Calculations on AsIn4NP2 (Pm, monoclinic) with DFT (LDA) yield a unit-cell volume (8 atoms) of 181.7 Å³ and a volume per atom of 22.71 Å³. With PET-OMat-S (machine-learned potential), we obtain for AlLaLiZn2 (Imm2, orthorhombic) a conventional cell volume of 204.6 Å³ and a number of formula units Z of 2. With PBE+D3(BJ), we obtain for gallium(II) sulfide (R3m, rhombohedral) a cell volume (hexagonal axes) of 260.4 Å³, a number of atoms in the cell of 12 and a volume per atom of 21.70 Å³. Calculations on MgO6Rb (R-3, rhombohedral) with DFT (r2SCAN) yield a unit-cell volume (hexagonal axes) of 335.8 Å³ and a number of formula units Z of 3. With DFT (LDA), we obtain for manganese(II) telluride (P63/mmc, hexagonal) a conventional cell volume (4 atoms) of 69.08 Å³. Calculations on Bi2ClO4PSb2 (Cm, monoclinic) with MACE-MPA-0 (machine-learned potential) yield a volume of the conventional unit cell (20 atoms) of 387.7 Å³ and a volume per atom of 19.39 Å³. Calculations on As2BaNbRh (I-4m2, tetragonal) with DFT (r2SCAN) yield a cell volume (Z = 2) of 228.3 Å³. With DFT (r2SCAN), we obtain for BiGeScTe2Y3 (Pm, monoclinic) a cell volume V (8 atoms) of 225.6 Å³. Calculations on 1T-PtS2 (P-3m1) with DFT (LDA) (remark: doubtful: it relaxed to a cell whose proportions differ from the given one's by over 8%) yield a unit cell volume (3 atoms) of 49.47 Å³. Calculations on Al6CaPd (P4/mmm, tetragonal) with DFT (LDA) yield a unit cell volume of 149.1 Å³ and a number of formula units Z of 1. With DFT-PBEsol, we obtain for Al2CoY (Cmcm, orthorhombic) a unit cell volume of 274.7 Å³ and a number of formula units Z of 4. Calculations on Hf4NiP (P4/mcc, tetragonal) with hybrid DFT (HSE06) yield a unit cell volume of 215.1 Å³, a number of atoms in the cell of 12 and a volume per atom of 17.93 Å³.